DFT results

r²SCAN predicts that Ge(SeO3)2 (Pa-3, #205) has a gravimetric heat capacity (T = 300 K) of 0.500 kJ/(kg K).
r²SCAN gives rutile MgF2 (P42/mnm) a gravimetric heat capacity (T = 300 K) of 0.981 kJ/(kg K).
r²SCAN gives Ge3SiO8 (P3221) a gravimetric heat capacity (T = 300 K) of 0.540 kJ/(kg K).
r²SCAN gives alpha-magnesium sesquicarbide a gravimetric heat capacity (T = 300 K) of 0.997 kJ/(kg K).
r2SCAN+rVV10 gives chalcopyrite copper indium telluride a gravimetric heat capacity (T = 300 K) of 0.225 kJ/(kg K).
r²SCAN gives Gd2ZrO5 (Cmcm, #63) a gravimetric heat capacity (T = 300 K) of 0.334 kJ/(kg K).
r²SCAN predicts that BaSr2O3 (P-3m1, #164) has a gravimetric heat capacity (T = 300 K) of 0.388 kJ/(kg K).
r2SCAN+U predicts that 9R-barium manganite (R-3m, #166) has a gravimetric heat capacity (T = 300 K) of 0.414 kJ/(kg K).